Simulation summary

Q: What does r²SCAN give for Al4GaIn3N8 (Cm, no. 8)?
A: The lattice constant a is 22.12 Å, the lattice constant b is 3.261 Å and the lattice constant c is 5.680 Å.

Task: estimate the r²SCAN result for SrPbSn2O6 (I-42m).
Answer: electron effective mass 0.39 electron masses